Simulation summary

hybrid DFT (HSE06) gives tetragonal MoWN (P4/nmm) (in the unit cell of VMoN) a lowest q = 0 optical phonon frequency ν_opt (minus sign if imaginary) of 117.4 1/cm.

r2SCAN+rVV10 shifted to the HSE06 gap predicts that trigonal Er2SiAt2 (P-3m1) (remark: 4f levels left out) has a calculated blueshift of the absorption onset from the bandgap of 0.56 eV, a threshold energy for direct absorption of 10 per micrometer of 0.96 eV, a direct absorption coefficient at 589 nm of 31 per μm and an ideal PCE at 0.5 μm absorber thickness (direct transitions only) of 5.7 %.

r2SCAN+rVV10 gives monoclinic PaCe2Cs2Se6 (C2/m) a total magnetic moment per atom of 0.1 μ_B/atom.

r2SCAN+rVV10 gives tetragonal GaAgGeTe4 (I-4) a calculated minimum direct band gap of 1.17 eV and a calculated band gap including spin-orbit coupling of 0.50 eV.

r2SCAN+rVV10 with HSE06 band edges predicts that substitutional Li on the Zn site (LiZn) in monoclinic Zn2MgTe3 (Cc) (4a site (0.0, 0.25, 0.5), most favorable growth conditions for the defect) has a defect formation energy E^f for a mid-gap Fermi level of -0.07 eV.

hybrid DFT (HSE06) predicts that monoclinic WTiAg2Cs4S8 (C2) has a total magnetic moment per atom of 0.0 μ_B/atom.

DFT (r2SCAN) gives beta-strontium orthosilicate (P21/c) (absolute temperature 300 K) a 3rd-order/2nd-order force ratio in percent for thermal displacements with classical statistics of 15, a Γ_4ph as a percentage of Γ_total for heat-carrying phonons of 12 and a percentage contribution of tunneling to thermal conductivity of 24.

DFT (r2SCAN) predicts that Ca2NiSi3 (Fmmm) has an ε_1 at 633 nm of 3.3 and an imaginary permittivity ε″ at 633 nm of 12.